Computed values

| Formula | Symmetry | Method | Remark | Result |
|---|---|---|---|---|
| Nb$_2$Se | #129 | r2SCAN, for the best-conducting or the mean polarisation | above a zero of ε1 at 0.82 eV that is too damped to count | energy of the lowest plasmon for the best-conducting or the mean polarisation 21.21 eV |
| PdTi$_6$Sb$_2$ | #189 | DFT (PBEsol) | - | volume 18 Å³/atom |